Computed values

compound  space group  method  remark  magnetic moment per formula unit [μB]
Hg₂SeS  P3₂21, #154  r2SCAN  -  0.00
La₂GdO₃  P3̄m1, #164  r2SCAN  -  0.00
MnCo₂Zn₄  R3̄m, #166  WC  another spin order may be lower  4.37
NiMn₂P₃O₉F₃  P6₃mc, #186  r2SCAN+rVV10  -  0.00
Ba40MoGeBi14O16  I4/mmm  r2SCAN+rVV10  -  0.00
Cu₂TiF₇  P2₁, #4  r2SCAN+U  -  1.0
Cu3Ta2O8  P-1  PBEsol  not the ground state  2.80
K₄Pd  Cmcm, #63  r2SCAN+rVV10  -  0.00
Li₄Bi₂O₅  P1̄, #2  r2SCAN  -  0.00
Ba₆Pb₁₀Zr₅O₁₆S₁₀  I4/mmm, #139  r2SCAN  -  0.00
NaTc2Br8  P-1  r2SCAN+rVV10  -  0.00
CuHg₂AlTe₄  I4̄2m, #121  r2SCAN  -  0.00
Cr₅Co  Cmmm, #65  r2SCAN  doubtful; another spin order may be lower  3.17
Ba₃B₂  Cmcm, #63  r2SCAN  the magnetic order is undecided  0.17
K₂BaHgSb₂  Pmc2₁, #26  PBE0  -  0.00
ErMn₂Si₂  I4/mmm, #139  r2SCAN  4f moments left out  0.00
LuYF6  P21/m  r2SCAN  -  0.00
KLiMnCl6  P312  PBEsol+SOC  another spin order may be lower  3.00
PrRh₃B₂  P6/mmm, #191  BEEF-vdW  other calculations of this phase find no net moment  2.06
Ta11Cr4  P42/mnm  r2SCAN  -  0.00
MgHgSn₂As₄  I4̄, #82  r2SCAN+rVV10  -  0.00
Hf₂Zr₃VN₆  P6̄2m, #189  TM  another spin order may be lower  1.01
Ca₂Ru₃O₈  R3m, #160  r2SCAN  -  0.00
Ba₁₈Sr₃₅CaO₅₄  P1, #1  r2SCAN  -  0.00